| crystal | symmetry | case | method | remark | result |
|---|---|---|---|---|---|
| Gd2Ta2O7Cl2 | C2/m | - | r²SCAN | - | Curie Weiss temperature -2.9 K |
| α-SrSiO3 | C2/c | strontium-site vacancy (V_Sr), site 4c at 0.25 0.25 0, in the growth that favours it most | r2SCAN with HSE06 band edges | further charges may be stable | formation energy with Fermi level at valence band top (charge -1) 5.98 eV; formation energy with Fermi level at valence band top (charge -2) 8.41 eV |
| K2AtF | P4/nmm | - | r2SCAN+rVV10 shifted to the HSE06 gap | - | refractive index at 589 nm (across c) 1.76; refractive index at 589 nm (along c) 1.74 |
| La4CuAg | P4/mmm | - | r²SCAN | - | nearest neighbours (La–Cu) 3.16 Å; nearest neighbours (La–Ag) 3.28 Å |
| MgPd7Sb2 | I4/mmm | - | r²SCAN | - | field gradient Vzz (Mg) -0.08 ×10²¹ V/m²; field gradient's asymmetry (Mg) 0.00; quadrupole coupling size (Mg) 0.370 MHz; highest NQR line (Mg) 0.111 MHz; field gradient Vzz (Sb) -7.94 ×10²¹ V/m²; field gradient's asymmetry (Sb) 0.00 |
| amorphous B41Al40Si19 oxide | - | - | r2SCAN+rVV10 | a learned potential made the glass; this method failed its lab check; its conductivities tend to be low | Allen-Feldman thermal conductivity (100 K) 0.405 W/(m K); Allen-Feldman thermal conductivity (150 K) 0.582 W/(m K); Allen-Feldman thermal conductivity (200 K) 0.711 W/(m K); Allen-Feldman thermal conductivity (250 K) 0.806 W/(m K); Allen-Feldman thermal conductivity (400 K) 0.976 W/(m K); Allen-Feldman thermal conductivity (500 K) 1.04 W/(m K) |
| RhHg2 | P4/mmm | - | r²SCAN | - | elastic constant (C11) 187 GPa; elastic constant (C12) 35.5 GPa; elastic constant (C13) 82.9 GPa; elastic constant (C33) 180 GPa; elastic constant (C44) 54.6 GPa; elastic constant (C66) 17.6 GPa |
| BaAcBS4 | P2_1/m | - | r2SCAN shifted to the HSE06 gap | - | onset of direct absorption at 1 per μm 3.80 eV; theoretical onset above band gap 0.36 eV; onset of direct absorption at 10 per μm 4.38 eV; direct absorption at 589 nm 0.00 per μm; efficiency of an ideal solar cell 0.5 μm thick by direct absorption 0.5 % |
| Hg3PuTe2F6 | C2/m | - | r2SCAN+rVV10 shifted to the HSE06 gap | - | refractive index at 589 nm (at 14° from c) 2.49; refractive index at 589 nm (at 15° from a) 2.54; refractive index at 589 nm (along b) 2.65 |
| Sc3Pd3In2Sn | Amm2 | - | r²SCAN | - | states at the Fermi level per eV per atom of its element (Sc 3d) 0.74; states at the Fermi level per eV per atom of its element (Pd 4d) 0.10; states at the Fermi level per eV per atom of its element (In 5s) 0.015; states at the Fermi level per eV per atom of its element (In 5p) 0.31; states at the Fermi level per eV per atom of its element (Sn 5s) 0.020; states at the Fermi level per eV per atom of its element (Sn 5p) 0.26 |
| Ho6Cu16Al7 | Fm-3m | - | r²SCAN | - | interband ε2 (3 eV) 9.9; interband ε2 (5 eV) 7.2 |
| melt-quenched amorphous (ZrO2)0.64(HfO2)0.36 | - | - | r2SCAN+rVV10 | a learned potential made the glass | electronic dielectric constant 4.64; static dielectric constant 22.4 |
| Sr3Fe2ZrO9 | P-3m1 | - | r²SCAN | - | Curie temperature 376 K; mean field temperature 709 K; Curie Weiss temperature 709 K; magnon bandwidth 200 meV |
| Ge5SSe3Te | R3m | - | r²SCAN | - | lowest optical phonon at the zone centre (negative if imaginary) 34.94 cm⁻¹ |
| La2FeC2 | Pnma | - | r²SCAN | - | largest spin moment within a sphere 0.96 μB; mean spin splitting in the top 1 eV of filled states 0.019 eV; mean spin splitting in the bottom 1 eV of empty states 0.029 eV |
| CdZn2Te3 | Cm | lithium-for-zinc substitution (Li_Zn), 1 in 10 | BEEF-vdW | - | theoretical widest gap near the Fermi level 1.136 eV; theoretical gap between filled and empty levels 0.000 eV |
| CrMnCoSi | F-43m | - | r²SCAN | - | elastic constant (C11) 213 GPa; elastic constant (C12) 111 GPa; elastic constant (C44) 141 GPa |
| Rb2K2RhO4 | C2/m | - | r²SCAN | - | mean Bader charge (Rb) 0.82 e; mean Bader charge (K) 0.82 e; mean Bader charge (Rh) 1.26 e; mean Bader charge (O) -1.14 e |
| K2IrCl4F2 | C2/m | - | r²SCAN | - | energy above hull 12 meV/atom; cohesive energy 3.50 eV/atom; density 3.56 g/cm³; formation energy with spin-orbit coupling -1.764 eV/atom; cohesive energy with spin-orbit coupling 3.42 eV/atom |
| BaSrOsH6 | F-43m | - | GGA-PBEsol | - | volume 13 Å³/atom |
| RbK4At5 | Immm | - | r2SCAN+rVV10 | - | nearest neighbours (K–At) 3.58 Å; nearest neighbours (Rb–At) 3.62 Å |
| Hf3Co2Si3 | Cmcm | - | r²SCAN | - | plasma frequency 2.82 eV; rms Fermi velocity 3.06 ×10⁵ m/s; resistivity times mean free path 20.5 ×10⁻¹⁶ Ω m²; lowest plasma frequency 2.15 eV; highest plasma frequency 3.19 eV; resistivity times mean free path along best axis 16.1 ×10⁻¹⁶ Ω m² |
| Ca8Ti7SiO24 | P-1 | (11-3) surface | r²SCAN | - | surface energy 1.2 J/m2 |
| CsLiCe2S4 | Cmcm | - | r2SCAN+rVV10 | - | largest spin moment within a sphere 1.00 μB |